First-principles data

| compound | space group | system | theory | remark | result |
|---|---|---|---|---|---|
| Cu<sub>8</sub>ZnIn<sub>2</sub> | Immm | - | DFT (r2SCAN) | - | resistivity times mean free path along worst axis 10.9 ×10⁻¹⁶ Ω m² |
| α-aluminum(III) oxide | - | missing O atom next to a Si atom occupying an Al lattice site (v<sub>O</sub>–Si<sub>Al</sub>) | hybrid DFT (HSE06) | Si_Al–v_O can rearrange into a lower defect | metastable transition level above valence band (+1/0) 6.50 eV; metastable transition level below conduction band (+1/0) 1.61 eV; metastable transition level above valence band (0/-1) 6.07 eV; metastable transition level below conduction band (0/-1) 2.03 eV |